Computed values

According to r²SCAN+rVV10, BrI2La2N (C2/m) has an average Bader charge of La of 1.87 e, an average Bader charge of N of -1.72 e, an average Bader charge of I of -0.65 e and an average Bader charge of Br of -0.72 e.
According to DFT (r2SCAN), AuSY2 (Cmcm) has an Y 4d orbital occupancy per atom of 2.1, a normalized first moment of the occupied Y 4d projected density of states about EF of -3.04 eV, an Au 5d orbital occupancy per atom of 9.5, a normalized first moment of the occupied Au 5d projected density of states about EF of -5.27 eV, a S 3p orbital occupancy per atom of 4.7 and a normalized first moment of the occupied S 3p projected density of states about EF of -5.23 eV.
At the DFT (r2SCAN) level, a Lu_Mo center in A15 Mo3Sn (Pm-3n) (1 out of 24) shows a cell length a of 5.117 Å, an avg. dopant–NN distance (14 neighbors) of 3.007 Å and a change in cell volume per atom of 1.367 %.
At the r²SCAN+rVV10 level, Ag2Cl9Rb3Rh (P-3m1) shows an average Bader charge of Rb of 0.88 e, an average Bader charge of Ag of 0.78 e, an average Bader charge of Rh of 0.98 e and an average Bader charge of Cl of -0.58 e.
According to DFT (PBEsol), Cu4NbRh (F-43m) (pressure: 3 GPa) has a minimum optical phonon frequency ω_min at the Γ point (imaginary modes negative) of 100.8 cm^-1.
According to DFT (r2SCAN), Mg3Nb2O8 (Cmce) has a static dielectric constant of 8.5.
At the DFT (r2SCAN) level, BGa3N4 (Cm) shows a formation energy relative to the convex hull of 271 meV atom⁻¹, a cohesive energy (E_coh) of 4.80 eV per atom and a ρ of 5.77 g cm⁻³.
According to r²SCAN+U+rVV10 shifted to the HSE06 gap, CsCo2InCl8 (R-3) has a photon energy at which the direct absorption coefficient reaches 1 μm⁻¹ of 3.87 eV, a theoretical onset–gap separation (E_onset − E_gap) of 0.13 eV, a photon energy at which the direct absorption coefficient reaches 10 μm⁻¹ of 4.36 eV, a linear absorption coefficient (direct transitions, 589 nm) of 0.00 per μm and an ideal solar cell efficiency η (thickness L = 0.5 μm, direct absorption) of 0.2 %.
According to a photovoltaic cell's simulation (drift-diffusion, with G0W0's gap and AMSET on r²SCAN's bands), Bi2Mg8Te5 (C2) (light: 520, lifetime: 1, gap: G0W0, bands: semilocal) has a PCE under a 520 nm laser of 0.00 %.
According to r²SCAN+rVV10, Pm-3m LaZn(110) on Fm-3m CaS(100) (remark: this method failed a lab check: work of separation) has an ideal work of separation (W_sep) of 0.720 J/m².
According to hybrid DFT (HSE06), Ir2Ga3 (P-3m1) has an elastic constant C33 of 332.4 GPa, an elastic constant C44 of 47.33 GPa, a Poisson's ratio νH in the Hill approximation of 0.354, a longitudinal wave speed cL in a polycrystal of 4.644 km/s, a shear sound speed (polycrystalline) of 2.209 km/s and a Debye temperature from elastic wave velocities of 295.4 K.
At the DFT (r2SCAN) level, CuKO2 (Cmcm) (T/K = 300) shows a cubic-to-harmonic force ratio in percent at classical thermal displacements of 16, a percentage share of four-phonon interactions in the scattering of heat-conducting phonons of 15 and a Wigner coherence term as a percentage of total κL of 4.
At the hybrid DFT (HSE06) level, P2S3Sc6Se (C2/m) shows a theoretical electronic band gap of 0.00 eV.
At the DFT (PBEsol) level, I3Li7O2 (I4/mmm) (remark: without LO-TO splitting) shows an ω_max(Γ) of 582 cm^-1.
At the DFT (r2SCAN) level, HfNb3Ti2 (P-1) shows a hafnium 5d density of states at the Fermi energy per eV per hafnium atom of 1.04, a titanium 3d density of states at the Fermi energy per eV per titanium atom of 1.40 and a niobium 4d density of states at the Fermi energy per eV per niobium atom of 1.02.
At the r²SCAN+rVV10 level, a-Si–Al–O–N (33.6 at.% Si, 8.4 at.% Al, 14.5 at.% O and 43.5 at.% N) (remark: a learned potential made the glass) shows a mass density of 2.936 g cm⁻³, a Young's modulus (Y) of 210 GPa, a cation coordination number (mean) of 4.02, an average bond distance of 1.748 Å and a ΔEf of -1.54 eV per atom.